Simulation summary

Task: estimate the r2SCAN+rVV10 with HSE06 band edges result for P4/nmm Ba2OTe(001) on P-3m1 La2O3(0001).
Answer: valence offset (film less substrate) 1.59 eV and conduction offset (film less substrate) -1.27 eV